Computed values

- Ag2CuAsO4 (space group P1, #1), F-on-O substitution, crystallographic site 1a located at 0.09, 0.26, 0.26: HSE06 hybrid DFT ε(+/0) − Ev 0.90 eV, Ec − ε(+/0) 0.20 eV, ε(0/-) − Ev 0.94 eV, Ec − ε(0/-) 0.16 eV